{"formula": "tetragonal ZnRuTeO6", "sg": "P4_2nm", "xc": "r²SCAN", "shear modulus [GPa]": 98.1, "Young's modulus [GPa]": 254, "Poisson ratio": 0.29, "density [g/cm³]": 6.59, "hydrostatic bulk modulus [GPa]": 203, "universal anisotropy index": 1.3}
{"formula": "orthorhombic V11Rh", "sg": "Immm", "xc": "r²SCAN", "shear modulus [GPa]": 54.8, "Young's modulus [GPa]": 151, "Poisson ratio": 0.38, "density [g/cm³]": 6.95, "hydrostatic bulk modulus [GPa]": 206, "universal anisotropy index": 0.90}
{"formula": "trigonal TaMn3", "sg": "P3m1", "xc": "r²SCAN", "shear modulus [GPa]": 103, "Young's modulus [GPa]": 234}
{"formula": "monoclinic Ca5Ge4", "sg": "C2/m", "xc": "r²SCAN", "shear modulus [GPa]": 33.1, "Young's modulus [GPa]": 79.9, "Poisson ratio": 0.21, "density [g/cm³]": 3.53, "hydrostatic bulk modulus [GPa]": 44.4, "universal anisotropy index": 0.76}
{"formula": "Ti2Al3", "sg": "Fdd2", "xc": "r²SCAN", "shear modulus [GPa]": 80.8, "Young's modulus [GPa]": 197, "Poisson ratio": 0.22, "density [g/cm³]": 3.67, "hydrostatic bulk modulus [GPa]": 118, "universal anisotropy index": 0.22}
{"formula": "orthorhombic TcAl6", "sg": "Cmcm", "experiment": "density 3.83 g/cm³ (X-ray)", "xc": "r²SCAN", "shear modulus [GPa]": 73.6, "Young's modulus [GPa]": 182, "Poisson ratio": 0.24, "density [g/cm³]": 3.88, "hydrostatic bulk modulus [GPa]": 117, "universal anisotropy index": 0.17}
{"formula": "hexagonal ThNi5", "sg": "P6/mmm", "xc": "r²SCAN", "shear modulus [GPa]": 71.0, "Young's modulus [GPa]": 187, "Poisson ratio": 0.32, "density [g/cm³]": 10.6, "hydrostatic bulk modulus [GPa]": 173, "universal anisotropy index": 0.15}
{"formula": "Ca2Ag3Al4Sn", "sg": "P-4m2", "xc": "r²SCAN", "shear modulus [GPa]": 27.2, "Young's modulus [GPa]": 71.9, "Poisson ratio": 0.32, "density [g/cm³]": 4.90, "hydrostatic bulk modulus [GPa]": 66.6, "universal anisotropy index": 0.19}
{"formula": "Mg2PtBi", "sg": "P4/mmm", "xc": "r²SCAN", "shear modulus [GPa]": 6.6, "Young's modulus [GPa]": 19.2, "Poisson ratio": 0.45, "density [g/cm³]": 8.94, "hydrostatic bulk modulus [GPa]": 61.0, "universal anisotropy index": 11}
{"formula": "Li2Mg2Si4O11", "sg": "P-1", "xc": "r²SCAN", "shear modulus [GPa]": 48.1, "Young's modulus [GPa]": 121, "Poisson ratio": 0.25, "density [g/cm³]": 2.86, "hydrostatic bulk modulus [GPa]": 79.4, "universal anisotropy index": 2.1}
{"formula": "tetragonal Ti4Nb4Sn3", "sg": "I4/mmm", "xc": "r²SCAN", "shear modulus [GPa]": 57.4, "Young's modulus [GPa]": 151, "Poisson ratio": 0.32, "density [g/cm³]": 7.53, "hydrostatic bulk modulus [GPa]": 140, "universal anisotropy index": 0.50}
{"formula": "monoclinic C2H6OS", "sg": "P2_1/c", "xc": "r²SCAN+rVV10", "shear modulus [GPa]": 4.9, "Young's modulus [GPa]": 12.7, "Poisson ratio": 0.29, "density [g/cm³]": 1.37, "hydrostatic bulk modulus [GPa]": 9.3, "universal anisotropy index": 1.3}
{"formula": "trigonal Hf5NbC6", "sg": "P-3m1", "xc": "r²SCAN", "shear modulus [GPa]": 202, "Young's modulus [GPa]": 480}
{"formula": "orthorhombic BaTb2NiO5", "sg": "Immm", "xc": "r²SCAN+U", "shear modulus [GPa]": 75.5, "Young's modulus [GPa]": 193, "Poisson ratio": 0.28, "density [g/cm³]": 7.93, "hydrostatic bulk modulus [GPa]": 145, "universal anisotropy index": 0.60}
{"formula": "trigonal WMoSe2S2", "sg": "P-3m1", "xc": "r²SCAN+rVV10", "shear modulus [GPa]": 39.0, "Young's modulus [GPa]": 94.8, "Poisson ratio": 0.21, "density [g/cm³]": 7.19, "hydrostatic bulk modulus [GPa]": 40.1, "universal anisotropy index": 5.1}
{"formula": "Cu7Ag", "sg": "Pmmm", "xc": "r²SCAN", "shear modulus [GPa]": 46.0, "Young's modulus [GPa]": 125, "Poisson ratio": 0.36, "density [g/cm³]": 9.39, "hydrostatic bulk modulus [GPa]": 150, "universal anisotropy index": 3.4}